With r2SCAN+rVV10, we obtain for CuMg8Cd16Zn7Se32 (C2) (remark: the magnetic order is undecided) a net moment of 0.02 μB/atom.